First-principles data

Crystal & Symmetry & Method & Remark & Result \\
\hline
Hg$_{3}$SO$_{4}$ & P2/c, no. 13 & r²SCAN+rVV10 & - & conventional cell volume 295.2 Å³; number of atoms in the cell 16; volume per atom 18.45 Å³ \\
GaCoTaLi & F$\bar{4}$3m, no. 216 & PBE & - & cell volume 207.8 Å³; number of formula units Z 4 \\
VCo7 & P-6m2 & PBEsol & doubtful & cell volume 83.64 Å³; number of atoms in the cell 8 \\
Y-211 (CuY$_{2}$BaO$_{5}$) & - & r²SCAN0 & - & unit cell volume 485.6 Å³; number of atoms in the cell 36 \\
Ni$_{2}$FeRe & Pmmm, no. 47 & r2SCAN & - & conventional cell volume (4 atoms) 47.88 Å³; volume per atom 11.97 Å³ \\
α-UO$_{3}$ & P$\bar{3}$m1, no. 164 & r2SCAN & - & unit cell volume 51.14 Å³; number of atoms in the cell 4 \\
Hg$_{6}$TiMg & P$\bar{6}$m2, no. 187 & PBE & - & unit-cell volume 173.6 Å³; number of atoms in the cell 8 \\
AuAgZr$_{6}$ & Pm$\bar{3}$, no. 200 & r2SCAN & - & cell volume V 169.0 Å³; number of atoms in the cell 8 \\
Ag & - & PBE & - & volume of the unit cell 71.32 Å³; number of atoms in the cell 4 \\
Al$_{6}$PAs$_{5}$ & Cm, no. 8 & PET-MAD-S 1.6 (machine-learned potential) & - & cell volume (Z = 2) 540.3 Å³ \\
Au$_{2}$AgGe & Cmcm, no. 63 & PBEsol & - & unit cell volume (Z = 4) 274.0 Å³; volume per atom 17.13 Å³ \\
InZnPdBa & R3m, no. 160 & PET-MAD-S 1.6 (machine-learned potential) & - & unit-cell volume (hexagonal axes) 321.3 Å³; number of formula units Z 3 \\
LaCo3 & R-3m & r2SCAN & - & cell volume (hexagonal axes) 571.7 Å³; number of formula units Z 9 \\
SnGeSe$_{2}$ & P4/mmm, no. 123 & rSCAN & - & unit cell volume 99.16 Å³; number of formula units Z 1; volume per atom 24.79 Å³ \\
EuTi$_{2}$Sb$_{2}$O & #123 & r2SCAN & - & cell volume V (6 atoms) 129.3 Å³ \\
InCuSr & C2/m, no. 12 & HISS & - & unit cell volume (12 atoms) 315.6 Å³ \\
RbInSbTe & P-1 & r²SCAN+rVV10 & - & unit cell volume (Z = 4) 617.1 Å³ \\
Sr2PtSn6 & P-3m1 & r2SCAN & - & cell volume V (9 atoms) 241.7 Å³; volume per atom 26.85 Å³ \\
Ni$_{6}$CoTi & P4/mmm, no. 123 & EAM (force field) & - & cell volume 92.50 Å³; number of formula units Z 1 \\
AlB3P2Sb2 & Cmm2 & HSE06 & - & volume of the conventional unit cell 269.7 Å³; number of atoms in the cell 16 \\
HfTe$_{3}$ & C2/m, no. 12 & rev-vdW-DF2 & - & conventional cell volume 459.2 Å³; number of atoms in the cell 16 \\
HfBaSe$_{3}$ & Pnma, no. 62 & r2SCAN & - & conventional cell volume 551.4 Å³; number of formula units Z 4 \\
GaInN$_{2}$ & P3m1, no. 156 & MACE-MPA-0+D3(BJ) (machine-learned potential) & - & cell volume V 53.86 Å³; number of formula units Z 1; volume per atom 13.46 Å³ \\
rock-salt TaC & Fm-3m & SCAN & - & volume of the conventional unit cell (Z = 4) 87.89 Å³ \\